First-principles data

r2SCAN+rVV10 predicts that the 121Sb Mössbauer parameters of NiBa2Sb2 (Ibam, no. 72) has a Sb isomer shift relative to InSb of 1.07 mm/s, a Sb Mössbauer quadrupole coupling constant e²qQ of 3.30 mm/s, an electric field gradient Vzz at Sb of -7.53 ×10²¹ V/m² and an EFG asymmetry parameter η at the Sb site of 0.09. r2SCAN+rVV10 gives the 121Sb Mössbauer parameters of TlSbTeSe (R3m, no. 160) a Sb isomer shift relative to InSb of -7.19 mm/s, a Sb Mössbauer quadrupole coupling constant e²qQ of 0.44 mm/s, an electric field gradient Vzz at Sb of -1.01 ×10²¹ V/m² and an EFG asymmetry parameter η at the Sb site of 0.00. r2SCAN+rVV10 gives the 121Sb Mössbauer parameters of CaRbSbS4 (P21/m, no. 11) a Sb isomer shift relative to InSb of 3.01 mm/s, a Sb Mössbauer quadrupole coupling constant e²qQ of 0.93 mm/s, an electric field gradient Vzz at Sb of 2.12 ×10²¹ V/m² and an EFG asymmetry parameter η at the Sb site of 0.98. r2SCAN predicts that the 121Sb Mössbauer parameters of CuSbTe (P213, no. 198) has a Sb isomer shift relative to InSb of -3.08 mm/s, a Sb Mössbauer quadrupole coupling constant e²qQ of -8.60 mm/s, an electric field gradient Vzz at Sb of 19.6 ×10²¹ V/m² and an EFG asymmetry parameter η at the Sb site of 0.00. r2SCAN+rVV10 gives the 121Sb Mössbauer parameters of InBaSb (Pnma, no. 62) a Sb isomer shift relative to InSb of 0.57 mm/s, a Sb Mössbauer quadrupole coupling constant e²qQ of -12.34 mm/s, an electric field gradient Vzz at Sb of 28.1 ×10²¹ V/m² and an EFG asymmetry parameter η at the Sb site of 0.42. r2SCAN+rVV10 gives the 121Sb Mössbauer parameters of AgMgSb (F-43m, no. 216) a Sb isomer shift relative to InSb of 0.77 mm/s and a Sb Mössbauer quadrupole coupling constant e²qQ of 0.00 mm/s. r2SCAN+rVV10 gives the 121Sb Mössbauer parameters of NdSb (P4/mmm, no. 123) a Sb isomer shift relative to InSb of 0.19 mm/s, a Sb Mössbauer quadrupole coupling constant e²qQ of -12.18 mm/s, an electric field gradient Vzz at Sb of 27.8 ×10²¹ V/m² and an EFG asymmetry parameter η at the Sb site of 0.00. r2SCAN+rVV10 predicts that the 121Sb Mössbauer parameters of Tm5Sb3 (P63/mcm, no. 193) has a Sb isomer shift relative to InSb of 1.78 mm/s, a Sb Mössbauer quadrupole coupling constant e²qQ of -2.80 mm/s, an electric field gradient Vzz at Sb of 6.38 ×10²¹ V/m² and an EFG asymmetry parameter η at the Sb site of 0.13. r2SCAN+rVV10 predicts that the 121Sb Mössbauer spectrum of Sn4SbTe5 (I4/m) has a Sb isomer shift relative to InSb of -5.15 mm/s, a Sb Mössbauer quadrupole coupling constant e²qQ of 7.35 mm/s, an electric field gradient Vzz at Sb of -16.8 ×10²¹ V/m² and an EFG asymmetry parameter η at the Sb site of 0.00. r2SCAN predicts that the 121Sb Mössbauer spectrum of Ta3Sb(PO4)6 (R3) has a Sb isomer shift relative to InSb of -12.94 mm/s, a Sb Mössbauer quadrupole coupling constant e²qQ of 1.22 mm/s, an electric field gradient Vzz at Sb of -2.78 ×10²¹ V/m² and an EFG asymmetry parameter η at the Sb site of 0.00. r2SCAN+rVV10 predicts that the 121Sb Mössbauer parameters of Bi3La8SbTe4 (R-3m, no. 166) has a Sb isomer shift relative to InSb of 1.22 mm/s, a Sb Mössbauer quadrupole coupling constant e²qQ of -0.63 mm/s, an electric field gradient Vzz at Sb of 1.44 ×10²¹ V/m² and an EFG asymmetry parameter η at the Sb site of 0.00. r2SCAN predicts that the 121Sb Mössbauer spectrum of CuAuSb (P4/nmm) has a Sb isomer shift relative to InSb of -1.72 mm/s, a Sb Mössbauer quadrupole coupling constant e²qQ of 3.84 mm/s, an electric field gradient Vzz at Sb of -8.76 ×10²¹ V/m² and an EFG asymmetry parameter η at the Sb site of 0.00.